{"formula": "MgGeAs2", "sg": "I-42d", "case": "temperature: 900, bands: hse06, carriers: electrons, doping: 19", "xc": "phonons at Γ and the response to a field (r2SCAN)", "AMSET input static dielectric constant ε0": 12.1, "effective PO phonon energy ħω_PO [meV]": 37}
{"formula": "Ag3Ge5P6", "sg": "I-43m", "case": "temperature: 900, bands: hse06, carriers: electrons, doping: 19", "xc": "phonons at Γ and the response to a field (r2SCAN+rVV10)", "AMSET input static dielectric constant ε0": 18.1, "effective PO phonon energy ħω_PO [meV]": 16}
{"formula": "HgIn4P4S", "sg": "R3m", "xc": "phonons at Γ and the response to a field (r2SCAN)", "AMSET input static dielectric constant ε0": 14.8, "effective PO phonon energy ħω_PO [meV]": 20}
{"formula": "CdTe2", "sg": "Pa-3", "case": "temperature: 600, bands: hse06, carriers: electrons, doping: 19", "xc": "phonons at Γ and the response to a field (r2SCAN+rVV10)", "AMSET input static dielectric constant ε0": 21.0, "effective PO phonon energy ħω_PO [meV]": 14}
{"formula": "Y2Mo4O15", "sg": "P21/c", "xc": "phonons at Γ and the response to a field (r2SCAN)", "AMSET input static dielectric constant ε0": 8.7, "effective PO phonon energy ħω_PO [meV]": 53}